Computed values

## Cd4STe3 [Amm2]
DFT-LDA results
cell volume: 487.4 Å³
number of atoms in the cell: 16

## ZrTi3Nb2N6 (zirconium titanium niobium nitride) [P4/mmm, #123]
PET-OMat-S (machine-learned potential) results
cell volume: 127.1 Å³
number of formula units Z: 1
volume per atom: 10.59 Å³

## In5N3Sb2 [R-3m, #166]
PET-OMat-S (machine-learned potential) results
cell volume (hexagonal axes, 30 atoms): 568.8 Å³
volume per atom: 18.96 Å³

## intermetallic V3Rh [Pm-3n, #223]
mBEEF results
cell volume (8 atoms): 106.1 Å³
volume per atom: 13.27 Å³

## intermetallic Pt2InSn [P4/mmm, #123]
DFT (PBEsol) results
cell volume: 71.46 Å³
number of formula units Z: 1
volume per atom: 17.87 Å³

## MgV3O7 (magnesium vanadium oxide) [Pnma, #62]
r2SCAN+U results
cell volume: 526.7 Å³
number of formula units Z: 4

## NbTeF2 [P21/m]
r2SCAN+rVV10 results
cell volume (Z = 16): 1125 Å³
volume per atom: 17.58 Å³

## intermetallic Hf5NbRu4 [P4/mmm, #123]
r2SCAN meta-GGA results
cell volume: 174.6 Å³
number of atoms in the cell: 10
volume per atom: 17.46 Å³